DFT results

formula & space group & system & functional & remark & result \\
\hline
Ba2VAsO7 & No. 2 & random mixed crystal & r²SCAN & - & ΔEf -2.67 eV per atom \\
SrY2In3 & No. 123 & - & r²SCAN & - & real part of the dielectric function at 633 nm -4.6; dielectric loss factor ε″ at 633 nm wavelength 21 \\
MgNi2O3(O2) & No. 63 & - & r²SCAN+U & - & NN O–O separation 1.33 Å; Ni–O nearest-neighbor distance 1.90 Å; Mg–O nearest-neighbor distance 1.96 Å \\
Ba2LaV3O11 & No. 14 & - & r²SCAN & - & E above hull 6 meV per atom; energy of cohesion 6.26 eV per atom; crystal density 4.61 g/cm3 \\
HfFeIrGa & No. 216 & T = 300 K & r²SCAN & - & frequency at which the normalised accumulated lattice thermal conductivity reaches 50% 78 cm-1; frequency at which the normalised accumulated lattice thermal conductivity reaches 90% 167 cm-1 \\
PtGaSi & No. 216 & - & r²SCAN & - & colour parameter L* 75; redness (a*) 4; CIELAB b* 11; chroma C* 11 \\
ZrTi6Ge4 & R-3m & - & r²SCAN & - & Zr local moment -0.07 Bohr magnetons; Ti local moment 0.47 Bohr magnetons \\
RbAg2NbSe4 & No. 40 & - & r²SCAN+rVV10 & - & E above hull 5 meV per atom; energy of cohesion 3.86 eV per atom; crystal density 4.99 g/cm3 \\
YAcO2Se & No. 99 & T = 300 K & r²SCAN & - & lattice thermal conductivity along the a axis within a single 100 nm grain 9.1 W/(m K); lattice thermal conductivity along the b axis within a single 100 nm grain 9.1 W/(m K); lattice thermal conductivity along the c axis within a single 100 nm grain 3.2 W/(m K) \\
Mg(0001)/B-ended TiB2(0001) (aluminium diboride structure) & - & - & r²SCAN+rVV10 & - & work of interfacial separation per unit area 4.00 J/m^2; work of adhesion (capped at twice the metal surface energy) 1.33 J/m^2; equilibrium wetting angle θeq 0 degrees; interfacial spacing d 1.75 Å \\
Ca2LaRuO6 & P-1 & - & HSE06 & doubtful & magnetic moment per atom 0.30 μ_B/atom \\
ScTi2Zn6 & P6/mmm & on the lattice of ScZr2Zn6 & LDA & - & DOS within ~0.2 eV of EF 0.902 states/eV per atom \\
Zr4SiC2(130) & No. 63 & - & r²SCAN+rVV10 & - & work function φ 3.87 eV \\
Ba2MgSb2 & Ibam & - & r²SCAN+rVV10 & - & vibrational Helmholtz free energy at 50 K 19 meV per atom; vibrational Helmholtz free energy at 100 K 11 meV per atom; vibrational Helmholtz free energy at 200 K -18 meV per atom; vibrational Helmholtz free energy at 298 K -60 meV per atom; vibrational Helmholtz free energy at 600 K -230 meV per atom; vibrational Helmholtz free energy at 1000 K -517 meV per atom \\
amorphous Sb22Ge5Te73 & - & - & r²SCAN with HSE06's shift & a learned potential made the glass; this method failed a lab check: Tauc gap, between like materials & calculated Eg (Tauc) 0.639 eV \\
Ba7PS5 & No. 63 & - & r²SCAN+rVV10 & - & Ba 5d PDOS at EF (states/eV/Ba atom) 0.35; P 3p PDOS at EF (states/eV/P atom) 0.097; S 3p PDOS at EF (states/eV/S atom) 0.022 \\